DFT results

Calculations on Hf$_2$SnZrSi$_2$O$_{12}$ [C2] with MACE-MPA-0 (machine-learned potential) yield a cell volume (36 atoms) of 741.1 Å³.
With MS2, we obtain for 9R-BaRuO3 [R-3m] a cell volume (hexagonal axes, Z = 9) of 617.0 Å³.
With r2SCAN, we obtain for ordered Ba$_{0.5}$Ca$_{0.5}$S [P4/mmm] a cell volume (4 atoms) of 114.9 Å³.
Calculations on L10 PdCo with PBEsol yield a cell volume (Z = 1) of 25.50 Å³.
With SevenNet-0 (machine-learned potential), we obtain for RuCrMo$_2$N$_4$ [P3m1] a cell volume (8 atoms) of 77.21 Å³.
Calculations on GdOI [P4/nmm] with r2SCAN+rVV10 yield a cell volume of 144.5 Å³ and a number of formula units Z of 2.
With PBEsol, we obtain for CuAu-type PtNi a cell volume of 25.64 Å³, a number of atoms in the cell of 2 and a volume per atom of 12.82 Å³.
Calculations on NiFe$_2$Mn [R$\bar{3}$m] with r2SCAN (remark: doubtful) yield a cell volume (hexagonal axes, 12 atoms) of 146.7 Å³.
With PBEsol+D3, we obtain for SrBaCl$_4$ [P4/mmm] a cell volume of 174.8 Å³ and a number of formula units Z of 1.
With revTPSS, we obtain for Ni$_7$B$_3$ [P6$_3$mc] a cell volume (Z = 2) of 176.8 Å³.
Calculations on W$_2$CrTa$_3$C$_3$ [P3m1] with MACE-MPA-0 (machine-learned potential) yield a cell volume of 114.7 Å³ and a number of atoms in the cell of 9.
Calculations on CsCdInCl6 [P312] with r2SCAN+rVV10 yield a cell volume (9 atoms) of 297.4 Å³.